DFT results

Calculations on HoCrO4 (I41/a) with HSE06 (remark: 4f levels left out) yield a calculated bandgap energy of 2.17 eV.

Calculations on tetragonal Ca$_{2}$AuZn$_{3}$Al$_{4}$ (P$\bar{4}$m2, no. 115) with r2SCAN yield an electronic density of states at the Fermi level N(E$_{F}$) of 0.35 per eV per atom.

With r²SCAN with HSE06 band edges, we obtain for interstitial H in InSiP3 (Pnma) a trap level E$_{t}$ − E$_{v}$ (+/-) of 0.32 eV and a trap depth E$_{c}$ − E$_{t}$ (+/-) of 0.19 eV.

Calculations on tetragonal LiAuIn$_{2}$Te$_{4}$ (I$\bar{4}$2m, no. 121) with r²SCAN+rVV10 yield a V$_{zz}$ at the Li nucleus of -0.026 ×10²¹ V/m², a Li quadrupolar asymmetry parameter η$_{Q}$ of 0.00, an unsigned quadrupole coupling constant (QCC) of Li of 0.025 MHz, a highest pure quadrupole resonance frequency of lithium of 0.013 MHz, a V$_{zz}$ at the In nucleus of 0.00 ×10²¹ V/m² and a V$_{zz}$ at the Te nucleus of -33.1 ×10²¹ V/m².